Simulation summary

Crystal	Case	experiment	Theory	HSE06-BTE ⟨κ$_{l}$⟩ at 300 K [W/mK]	Smallest eigenvalue of κ$_{lat}$ (HSE06, phonon BTE, T = 300 K) [W/mK]	max-to-min anisotropy ratio of the phonon thermal conductivity at 300 K from HSE06 BTE calculations	Average fractional linewidth Γ/ω at T = 300 K from the HSE06 phonon BTE [%]	Relative weight of the Wigner coherence term in κ$_{lat}$ at 300 K (BTE with the HSE06 hybrid functional) [%]
chalcopyrite ZnGeAs$_{2}$	temperature: 300	thermal conductivity = 0.11 W/(cm K) (300 K)	Boltzmann equation in the hybrid HSE06	19.30	18.98	1.05	0.68	1.27